First-principles data

| compound | space group | system | method | remark | result |
|---|---|---|---|---|---|
| L12 PtNi<sub>3</sub> | Pm-3m, no. 221 | -2% equibiaxial strain in (110) | r2SCAN | - | near-Fermi-level density of states (DOS, window half-width ≈ 0.2 eV) 1.135 states/eV per atom; average Fermi velocity 3.105 10⁵ m/s; spin polarization P close to the Fermi level -73.47 %; largest local magnetic moment (spin contribution) 0.869 Bohr magnetons; strain energy E<sub>s</sub> 11.23 meV atom⁻¹; direction-averaged in-plane stress σ<sub>ip</sub> (positive for tension) -8.157 GPa |
| SnGe3Pb6 | I-4m2 | -1.5% biaxial strain in the (001) plane | BLYP | - | near-Fermi-level density of states (DOS, window half-width ≈ 0.2 eV) 0.190 states/eV per atom |
| In5As2Sb3 | R-3m | (11-20) surface, 8.2 Å film | HSE06 | doubtful | near-Fermi-level density of states (DOS, window half-width ≈ 0.2 eV) 0.321 states/eV per atom |
| FeCo2Ga | Fm-3m | - | r2SCAN | - | near-Fermi-level density of states (DOS, window half-width ≈ 0.2 eV) 0.386 states/eV per atom; average Fermi velocity 5.010 10⁵ m/s; spin polarization P close to the Fermi level -5.34 %; largest local magnetic moment (spin contribution) 2.915 Bohr magnetons |